formula & symmetry & functional & remark & result \\
\hline
AgNiS4 & P2/c & r²SCAN & - & volume of the conventional unit cell 225.6 Å³; number of formula units Z 2 \\
BaCuO2 & P4/nmm & PBEsol & doubtful & unit cell volume 114.8 Å³; number of formula units Z 2 \\
rhombohedral antimony triiodide & R-3, #148 & BLYP & it relaxed far from the starting structure & conventional cell volume (hexagonal axes) 2228 Å³; number of atoms in the cell 24; volume per atom 92.82 Å³ \\
ordered Sn0.125Ge0.25Si0.625 & Cm, #8 & PBE & - & cell volume V 368.1 Å³; number of atoms in the cell 16; volume per atom 23.01 Å³ \\
BiSc2Se & R-3m, #166 & r²SCAN & - & cell volume V (hexagonal axes) 282.6 Å³; number of formula units Z 3 \\
Ag2GaBSe2S2 & C2 & mBEEF & - & conventional cell volume 328.9 Å³; number of formula units Z 2; volume per atom 20.56 Å³ \\
HfSe4Ta2 & C2/m, #12 & r²SCAN & - & unit-cell volume 289.6 Å³; number of atoms in the cell 14 \\
B13Li3N14 & Pm, #6 & r2SCAN+rVV10 & - & unit cell volume 261.0 Å³; number of formula units Z 1 \\
AuBaGe2Pt & I-4m2, #119 & LDA & - & cell volume V 212.3 Å³; number of formula units Z 2 \\
pyrite-type silicon diphosphide & Pa-3, #205 & r2SCAN-L & - & unit cell volume 187.9 Å³; number of atoms in the cell 12 \\
Ir3Y & C2/m, #12 & PET-OMAD-S (machine-learned potential) & - & volume of the conventional unit cell 413.5 Å³; number of atoms in the cell 24; volume per atom 17.23 Å³ \\
Al4NiY & Cmcm, #63 & r²SCAN & - & cell volume 409.0 Å³; number of atoms in the cell 24; volume per atom 17.04 Å³ \\
Cu2S4Zn3 & C2, #5 & r2SCAN+rVV10 & - & conventional cell volume 2560 Å³; number of formula units Z 16 \\
Rh3SiY2 & R-3m, #166 & r²SCAN & - & unit cell volume (hexagonal axes, Z = 3) 309.8 Å³ \\
Sr5Ir2O9 & P321 & r2SCANh & - & volume of the conventional unit cell (48 atoms) 688.8 Å³ \\
Au2Nb2Rh & Immm, #71 & SevenNet-l3i5 (machine-learned potential) & - & cell volume V 173.1 Å³; number of formula units Z 2 \\
zinc-blende Si0.5Ge0.5 & F-43m, #216 & PBEsol & - & cell volume (8 atoms) 169.7 Å³ \\
double perovskite La2MgO6Sn & - & r²SCAN & - & unit cell volume (Z = 2) 259.6 Å³ \\
Cr2O5Pt & Cmcm, #63 & PBE+U & - & unit cell volume 385.0 Å³; number of atoms in the cell 32; volume per atom 12.03 Å³ \\
CuMn4GaSe8 & F-43m & r²SCAN & - & unit cell volume 1195 Å³; number of atoms in the cell 56; volume per atom 21.34 Å³ \\
Al2AsBi3GaIn & Pm, #6 & r²SCAN & - & cell volume V (8 atoms) 248.7 Å³ \\
Pb2HfTiO6 & Pmm2 & MACE-MPA-0 (machine-learned potential) & - & unit-cell volume 139.7 Å³; number of atoms in the cell 10; volume per atom 13.97 Å³ \\
C4H6N2S2Ge & Pmmn, #59 & r2SCAN+D3(BJ) & - & volume of the conventional unit cell (Z = 2) 391.7 Å³ \\
GaPr2 & P6_3/mmc, #194 & r²SCAN & - & unit cell volume (6 atoms) 171.5 Å³ \\
Cs2MnNb6Cl18 & R-3 & r2SCAN+U & - & cell volume (hexagonal axes, 81 atoms) 1968 Å³; volume per atom 24.30 Å³ \\
Ho2NaO4Rb & P-6m2, #187 & r²SCAN & - & conventional cell volume 122.1 Å³; number of formula units Z 1; volume per atom 15.26 Å³ \\
B6TaTi2 & P6/mmm, #191 & LDA & - & volume of the unit cell 76.04 Å³; number of formula units Z 1 \\
FeIrO3 & R3c, #161 & r²SCAN & - & unit cell volume (hexagonal axes) 315.3 Å³; number of formula units Z 6 \\
GaAl2PAs2 & P3m1 & PBEsol & - & volume of the conventional unit cell (6 atoms) 132.0 Å³ \\
InMnNb2 & P4/mmm, #123 & PBEsol & - & cell volume V (4 atoms) 66.18 Å³ \\
C5SeTi6 & C2/m, #12 & PBEsol & - & unit cell volume (Z = 2) 264.7 Å³ \\
GaMg2N4P & Pmn2_1, #31 & r2SCAN+rVV10 & - & unit cell volume 174.7 Å³; number of atoms in the cell 16; volume per atom 10.92 Å³ \\